Calculated properties

formula  space group  case  method  remark  result
Pt3Fe2Ti  Pmmm, orthorhombic  -  r2SCAN  -  perceptual lightness L* 82; CIELAB a* (+ red, − green) -1; b* 2; C* (CIELAB color) 2
Be2MnCl6  C2/c  -  r2SCAN+U  -  formation energy -1.60 eV per atom
Be2TeSe  I-42d  interstitial H  the study of a defect (r2SCAN, against HSE06's band edges)  -  formation energy of the defect with the Fermi level at mid-gap, under growth conditions that favour it 2.05 eV
double perovskite calcium magnesium tungstate  -  H interstitial defect (H_i), growth conditions most conducive to defect formation  r2SCAN with HSE06 band edges  further charges may be stable  formation energy at the VBM for charge state +1 -2.00 eV; formation energy at the VBM for charge state 0 1.81 eV; formation energy at the VBM for charge state -1 6.88 eV
MnAg2Cl4  I-4, tetragonal  -  sX-LDA  -  calculated VBM–CBM gap 3.67 eV
SnZr3P  Cmcm, orthorhombic  -  r2SCAN  -  Zr 4d projected DOS at the Fermi level (states/eV per Zr atom) 0.86; Sn 5s projected DOS at the Fermi level (states/eV per Sn atom) 0.016; Sn 5p projected DOS at the Fermi level (states/eV per Sn atom) 0.13; P 3p projected DOS at the Fermi level (states/eV per P atom) 0.067
IrNi14Fe  Amm2, orthorhombic  -  r2SCAN  -  ħω_p 4.48 eV; root-mean-square Fermi velocity 2.90 ×10⁵ m/s; ρλ 9.58 ×10⁻¹⁶ Ω m²; smallest principal plasma frequency 4.07 eV; largest principal plasma frequency 4.71 eV; resistivity–mean free path product along the best axis 8.33 ×10⁻¹⁶ Ω m²
rhombohedral CaC6  -  -  HSE06+SOC  -  S_undoped(300 K) -2 uV/K; S_undoped(600 K) -3 uV/K; S_undoped(900 K) -5 uV/K
Fe3B7O14  Cc, monoclinic  -  HSE06  -  calculated VBM–CBM gap 1.61 eV
sodium metathioborate (NaBS2)  R-3c, rhombohedral  H interstitial defect (H_i), growth conditions most conducive to defect formation  r2SCAN with HSE06 band edges  -  ΔHf (EF = E_VBM + Eg/2) 1.25 eV
FeAs  P63/mmc  -  r2SCAN  -  N(EF) 0.53 per eV per atom
PtPdNb  Pmmm, orthorhombic  -  r2SCAN  -  ħω_p 6.00 eV; root-mean-square Fermi velocity 6.10 ×10⁵ m/s; ρλ 8.64 ×10⁻¹⁶ Ω m²; smallest principal plasma frequency 3.82 eV; largest principal plasma frequency 7.57 eV; resistivity–mean free path product along the best axis 5.54 ×10⁻¹⁶ Ω m²
stannite-type CdCu2GeTe4  -  uniaxially strained by -0.8% along [001]  AM05  -  cell volume per atom 28.2 Å³ per atom
SrAl4O7  C2/c  Sr 3d core level, reference: strontium, in space group 225  r2SCAN  -  EB referred to the valence-band maximum (VBM) 131.71 eV; core-level binding energy shift -2.49 eV; initial-state contribution to the binding energy shift -4.75 eV; core-level shift due to final-state effects 2.26 eV
C8H22I6N2Sn2  C2/c  -  r2SCAN+rVV10  -  energy above the convex hull 34 meV per atom; E_coh 3.76 eV per atom; mass density 3.31 g/cc; formation energy E_f calculated with spin–orbit coupling (SOC) -0.302 eV per atom
(100)-oriented CrCaP2O7 surface  P-1, triclinic  top layer O, then O, from the bulk band edges  HSE06  -  surface ionisation energy 6.66 eV